Simulation summary

formula; symmetry; case; method; formation energy E_f [eV]
LiMoO2; Cmc2_1, orthorhombic; neutral missing Mo atom (VMo), Mo-rich conditions; r2SCAN+U; 2.00